First-principles data

1. CaLa4Y5 (C2/m): r2SCAN magnetic moment per atom 0.00 Bohr magnetons per atom
2. Rb2LiMoF6 (Fm-3m), on the lattice of K2LiMoF6: MS0 magnetic moment per atom 0.30 Bohr magnetons per atom
3. Zn3H2O2 (P-4m2): r2SCAN magnetic moment per atom 0.00 Bohr magnetons per atom
4. MoGaO4 (110) surface (I4_1md), film thickness 6.9 Å: optB88-vdW magnetic moment per atom 0.08 Bohr magnetons per atom
5. Sc5GaSi2 (I4/mcm): r2SCAN magnetic moment per atom 0.04 Bohr magnetons per atom
6. Zn2MnWO6 (R3): r2SCAN+U magnetic moment per atom 0.00 Bohr magnetons per atom
7. ZnMn2Se4 (Fd-3m): r2SCAN magnetic moment per atom 1.14 Bohr magnetons per atom
8. Fe9(OH)27·5H2O (P1): r2SCAN+U+rVV10 (remark: the magnetic order is undecided) magnetic moment per atom 0.06 Bohr magnetons per atom